First-principles data

| Crystal | Symmetry | Method | Fractional area of the dominant set of symmetry-equivalent faces on the Wulff polyhedron [%] | Flatness of the crystal's equilibrium form |
|---|---|---|---|---|
| RaO2 | I4/mmm | r2SCAN | 61 | 1.3 |